| formula | symmetry | system | theory | displacement of surface copper atoms away from the middle of the slab [Å] | displacement of surface nickel atoms away from the middle of the slab [Å] |
|---|---|---|---|---|---|
| NiCu3(012) | Pmmm | top layer NiCu3, then NiCu3 | r2SCAN meta-GGA | -0.01 | -0.06 |